DFT results

[r²SCAN+rVV10] vanadium nickel silicide VNiSi₃ [Cmmm]: cell volume V (20 atoms) = 281.5 Å³, volume per atom = 14.08 Å³
[DFT (r2SCAN)] Ti4RhC2Se [P-6m2]: conventional cell volume (8 atoms) = 104.2 Å³
[SevenNet-0+D3(BJ) (machine-learned potential)] silver magnesium indium oxide AgMg₂InO₄ [I4̄2m]: volume of the conventional unit cell = 224.9 Å³, number of atoms in the cell = 16, volume per atom = 14.06 Å³
[r²SCAN+D3(BJ)] BrCl₃Ta [C2/m]: volume of the unit cell = 514.5 Å³, number of atoms in the cell = 20
[DFT (r2SCAN)] cesium rubidium zirconium fluoride CsRbZrF₆ [P3m1]: cell volume V (Z = 1) = 166.9 Å³
[DFT (r2SCAN)] La3AlTiTe7 [P63]: volume of the conventional unit cell = 772.8 Å³, number of atoms in the cell = 24, volume per atom = 32.20 Å³
[vdW-DF3-opt2] SrCaRu2SiGe [P4mm]: unit-cell volume = 126.9 Å³, number of formula units Z = 1, volume per atom = 21.15 Å³
[DFT (r2SCAN)] lanthanum palladium zinc germanide La₂Pd₃ZnGe₄ [P4̄m2]: unit cell volume = 195.0 Å³, number of formula units Z = 1
[MACE-MPA-0 (machine-learned potential)] AgB₂Ba₂O₆ [C2/m]: unit-cell volume = 331.0 Å³, number of atoms in the cell = 22
[DFT-LDA] ZrGa₃ intermetallic [I4/mmm]: unit-cell volume = 131.2 Å³, number of atoms in the cell = 8
[HSE03] strontium zinc phosphide SrZn₂P₂ [I4/mmm]: cell volume V (10 atoms) = 202.7 Å³
[hybrid DFT (HSE06)] BaInN [P4/nmm]: volume of the conventional unit cell (6 atoms) = 143.6 Å³
[DFT (PBEsol)] sodium thallium indium oxide Na₃Tl₂InO₆ [C2/m]: unit cell volume (24 atoms) = 315.0 Å³
[DFT (r2SCAN)] barium platinum beryllium iodide Ba₂Pt₂BeI₂ [I4/mmm]: unit cell volume (Z = 2) = 431.6 Å³
[r²SCAN+rVV10] CsTlZnBr4 [P21/m]: cell volume V = 473.5 Å³, number of formula units Z = 2
[DFT (PBEsol)] Ta₃W₂Mo intermetallic [P2/m]: volume of the unit cell = 98.86 Å³, number of atoms in the cell = 6
[DFT (PBEsol)] GeP₄Si₂ [Imma]: volume of the conventional unit cell (Z = 4) = 491.0 Å³
[SevenNet-l3i5 (machine-learned potential)] CdS₄TeZn₄ [C2]: unit cell volume (20 atoms) = 460.5 Å³
[PET-OMat-S (machine-learned potential)] ZrMoTe8 [P422]: volume of the unit cell (10 atoms) = 305.2 Å³, volume per atom = 30.52 Å³
[hybrid DFT (HSE06)] strontium calcium orthosilicate (SrCaSiO₄) [P2₁/c]: cell volume V = 367.4 Å³, number of atoms in the cell = 28
[TM] CaSSeY [R3m]: unit cell volume (hexagonal axes) = 275.2 Å³, number of atoms in the cell = 12
[DFT (r2SCAN)] magnesium aluminum tantalum oxide Mg₂AlTaO₆ [R3]: conventional cell volume (hexagonal axes, Z = 3) = 306.0 Å³
[SevenNet-0 (machine-learned potential)] AsGa₃PSb [Imm2]: volume of the conventional unit cell = 292.5 Å³, number of formula units Z = 2
[DFT (r2SCAN)] β-diarsenic tritelluride [R3̄m]: unit cell volume (hexagonal axes) = 442.3 Å³, number of formula units Z = 3